Tb6TcO12 (R-3) | HSE06 (remark: 4f moments left out) | sizes of the largest moments within atomic spheres (Tc) 0.57 μB